At the PET-MAD-S 1.6 (machine-learned potential) level, Sc4Cu3Au (Im-3m) shows a volume of the unit cell of 284.3 Å³ and a number of atoms in the cell of 16.

According to PET-MAD-S 1.6 (machine-learned potential), Ta2NbC3 (I4/mmm) has a volume of the unit cell of 134.0 Å³ and a number of formula units Z of 2.